First-principles data

Formula, Method, Calculated upper sheet's gap [eV]
InOBr on Bi2Te2Se, HSE06 with r2SCAN's spin-orbit shift, 3.65